Calculated properties

## Zr3Ti3C4 [C2]
r2SCAN results
unit-cell volume: 275.6 Å³
number of formula units Z: 2

## Ca11ThC24 [Pm]
r2SCANh results
unit cell volume: 576.7 Å³
number of formula units Z: 1

## RuVHf$_{4}$N$_{4}$ [#8]
HSE06 results
cell volume V: 247.5 Å³
number of formula units Z: 2
volume per atom: 12.38 Å³

## Ga$_{2}$In$_{2}$TeS$_{5}$ [#8]
MACE-MPA-0+D3(BJ) (machine-learned potential) results
unit cell volume (20 atoms): 480.5 Å³

## Hg$_{2}$CaSb$_{2}$ [#164]
PBEsol results
unit cell volume (5 atoms): 141.4 Å³
volume per atom: 28.28 Å³

## W3Mo2Te6Cl6 [Cm]
r2SCAN+rVV10 results
unit cell volume (34 atoms): 851.0 Å³

## TaLi$_{3}$S$_{3}$Te [#160]
r2SCAN results
volume of the unit cell (hexagonal axes, Z = 3): 710.1 Å³
volume per atom: 29.59 Å³

## NbTa$_{2}$CN$_{2}$ [#6]
MACE-MPA-0 (machine-learned potential) results
unit cell volume: 70.08 Å³
number of atoms in the cell: 6

## PbAsF5 [P1]
r2SCAN results
unit-cell volume (7 atoms): 104.6 Å³

## C7H5Br2NO [P212121]
r2SCAN+rVV10 results
volume of the conventional unit cell (Z = 4): 810.9 Å³
volume per atom: 12.67 Å³

## InB$_{3}$N$_{2}$P$_{2}$ [#156]
LDA results
cell volume V: 100.6 Å³
number of atoms in the cell: 8

## Bi$_{2}$SiO$_{5}$ [#15]
r2SCAN results
volume of the conventional unit cell (Z = 8): 940.8 Å³

## Al$_{5}$Cu$_{3}$NiPt [#8]
PBEsol results
unit cell volume (Z = 2): 275.8 Å³

## RbRu4O8 [I4/m]
PBEsol results
cell volume: 306.2 Å³
number of atoms in the cell: 26

## CuNiTiSi$_{2}$ [#119]
HISS results
cell volume V: 128.0 Å³
number of atoms in the cell: 10

## U5CAs2S2 [C2/m]
r2SCAN results
unit cell volume (Z = 2): 442.0 Å³